First-principles data

r²SCAN predicts that MgZrZn11 (C2/m, No. 12) has an absorption of a small sphere in water (400 to 700 nm) of 7.9 μm²/μm³ and an absorption of a small sphere in water (700 to 1350 nm) of 3.9 μm²/μm³.
r²SCAN gives LaPd2Al2 (I4/mmm) a volume of 20.0 Å³/atom.
r²SCAN+rVV10 predicts that Na3DyBr6 (R3, No. 146) has a hole mass (in the ab plane) of 6.2 m_e and a hole mass (along c) of 2.7 m_e.
r²SCAN gives ZrMn2Al5 (I4/mmm, No. 139) a volume of 15.3 Å³/atom.
HSE06 predicts that Ge3AsP2 (C2/m, No. 12) has a computed band gap of 1.12 eV.
r²SCAN predicts that Dy5Mg24 (I-43m, No. 217) has a colour CIELAB (L*) of 87, a colour CIELAB (a*) of 5, a colour CIELAB (b*) of 1 and a colour CIELAB (C*) of 5.
r²SCAN+D3(BJ) predicts that yavapaiite-type BaZrP2O8 (remark: without LO-TO splitting) has a top optical phonon of 1195 cm-1.
r²SCAN+rVV10 predicts that cubic Co2MnGa(110) on a cubic NiAl(110) substrate has a work of separation of 4.45 J/m², a shortest distance across of 2.41 Å and a contact potential of -0.11 eV.